NbV2S6 in C2/m
functional: r²SCAN + spin-orbit coupling
spin magnetization μ₀M: 0.18 T

Ti2CrGe2 in P4/mbm
functional: r²SCAN + spin-orbit coupling
spin magnetization μ₀M: 0.17 T

TaV3Mn4 in Pmmm
functional: r²SCAN + spin-orbit coupling
spin magnetization μ₀M: 0.17 T

RhPtCu2 in R-3m
functional: r²SCAN + spin-orbit coupling
spin magnetization μ₀M: 0.10 T

VNiRhZn in P4mm
functional: r²SCAN + spin-orbit coupling
spin magnetization μ₀M: 0.47 T

Fr3OsO4 in I4/mmm
functional: r²SCAN + spin-orbit coupling
spin magnetization μ₀M: 0.06 T

MnCuAl2 in P4/mmm
functional: r²SCAN + spin-orbit coupling
spin magnetization μ₀M: 0.63 T

Cr3Ni12Al in P4/mmm
functional: r²SCAN + spin-orbit coupling
spin magnetization μ₀M: 0.38 T